We ran r²SCAN on Ca2Pd6B (Fm-3m) and found that its colour parameter L* is 77, its a* is 3, its CIELAB b* is 5 and its colour coordinate C* (CIELAB) is 6.

We ran r2SCAN+rVV10 on NiHfF₇ (P2₁) (remark: the magnetic order is undecided) and found that its maximum local magnetic moment is 2.18 μB, its spontaneous magnetization is 0.33 T and its FM stabilisation energy against the most favourable competing order is 0.0 meV per magnetic atom.

We ran PBEsol on NaAsTe₂ (R3m) (remark: without LO-TO splitting) and found that its maximum zone-center phonon frequency (no LO-TO splitting) is 196 cm⁻¹.

We ran PET-OMat-S (machine-learned potential) on Mo₅Ge₃ (I4/mcm) (-0.75% axial strain in the [110] direction) and found that its volume is 15.2 Å³/atom.